Calculated properties

La$_{2}$RuPt$_{3}$P$_{4}$ [P-4m2]
functional: DFT (r2SCAN)
Pt–P nearest-neighbor distance: 2.41 Å
Ru–P nearest-neighbor distance: 2.49 Å
La–P nearest-neighbor distance: 3.20 Å

CaHfN$_{2}$ [P4/nmm]
functional: r2SCAN+SOC
remark: doubtful
electron effective mass: 0.37 m_0